optB88-vdW run on chromium phosphorus tetrasulfide (CrPS₄) (C2/m) (remark: other calculations of this phase find no net moment) finished: total magnetization per formula unit = 3.0 μ_B
DFT-PBEsol run on HfCoNiSi₂ (P4₂/mmc) finished: total magnetic moment = 0.35 μB per formula unit